First-principles data

Compound	Space group	System	Theory	Remark	Result
Re–diamond(111) interface	-	-	r2SCAN with HSE06 band edges	this method failed its lab check	n-type SBH 4.52 eV; p-type SBH 0.77 eV
AlBGa2Sb4	No. 156	(0001) biaxial strain, ε = +1%	PBEsol	-	frequency of the lowest Γ-point optical mode (negative values denote imaginary frequencies) 36.07 cm-1